Calculated properties

La<sub>4</sub>SiBr<sub>6</sub> [Pbam]
functional: r2SCAN+rVV10
energy above the hull (EAH): 44 meV atom⁻¹
cohesive energy E<sub>c</sub>: 4.67 eV atom⁻¹
N(E<sub>F</sub>): 0.38 per eV per atom
Sommerfeld parameter γ from the bare DOS at E<sub>F</sub>: 9.7 mJ/(mol K²)
ρ: 4.11 g/cm³

Sr<sub>2</sub>CoRuO<sub>6</sub> [C2/m]
functional: r2SCAN+U
heat capacity C<sub>v</sub> at 50 K: 35 J/(mol K)
heat capacity C<sub>v</sub> at 100 K: 94 J/(mol K)
heat capacity C<sub>v</sub> at 200 K: 167 J/(mol K)
heat capacity C<sub>v</sub> at 298 K: 202 J/(mol K)
heat capacity C<sub>v</sub> at 600 K: 235 J/(mol K)
heat capacity C<sub>v</sub> at 1000 K: 244 J/(mol K)

Ca<sub>2</sub>PtGa<sub>10</sub> [I4/mmm]
functional: r2SCAN
energy above the hull (EAH): 0.0 meV atom⁻¹
cohesive energy E<sub>c</sub>: 3.43 eV atom⁻¹
N(E<sub>F</sub>): 0.26 per eV per atom
Sommerfeld parameter γ from the bare DOS at E<sub>F</sub>: 8.1 mJ/(mol K²)
ρ: 6.47 g/cm³
heat of formation with spin-orbit effects included: -0.482 eV atom⁻¹

Ni<sub>8</sub>N [Fm-3m], uniaxial [001] strain of +0.5%
functional: PBEsol+DMFT
electronic specific heat coefficient: 86.598 mJ/(mol K²)

ordered BaZr<sub>0.5</sub>Ti<sub>0.5</sub>O<sub>3</sub> [Fm-3m]
functional: r2SCAN
vibrational entropy at 50 K: 8.0 J/(mol K)
vibrational entropy at 100 K: 30.5 J/(mol K)
vibrational entropy at 200 K: 77.5 J/(mol K)
vibrational entropy at 298 K: 115.5 J/(mol K)
vibrational entropy at 600 K: 194.0 J/(mol K)
vibrational entropy at 1000 K: 255.5 J/(mol K)

CuAl<sub>3</sub> [P4<sub>2</sub>/n]
functional: r2SCAN
energy above the hull (EAH): 65 meV atom⁻¹
cohesive energy E<sub>c</sub>: 3.76 eV atom⁻¹
N(E<sub>F</sub>): 0.31 per eV per atom
Sommerfeld parameter γ from the bare DOS at E<sub>F</sub>: 2.92 mJ/(mol K²)
ρ: 4.02 g/cm³

La2Ni4SnGe3 [P-4m2]
functional: r2SCAN
energy above the hull (EAH): 16 meV atom⁻¹
cohesive energy E<sub>c</sub>: 4.79 eV atom⁻¹
N(E<sub>F</sub>): 0.65 per eV per atom
Sommerfeld parameter γ from the bare DOS at E<sub>F</sub>: 15.4 mJ/(mol K²)
ρ: 7.91 g/cm³
heat of formation with spin-orbit effects included: -0.656 eV atom⁻¹

TaNiS<sub>5</sub> [Cmcm]
functional: r2SCAN+rVV10
vibrational entropy at 50 K: 12.6 J/(mol K)
vibrational entropy at 100 K: 45.5 J/(mol K)
vibrational entropy at 200 K: 119.7 J/(mol K)
vibrational entropy at 298 K: 177.8 J/(mol K)
vibrational entropy at 600 K: 291.9 J/(mol K)
vibrational entropy at 1000 K: 379.4 J/(mol K)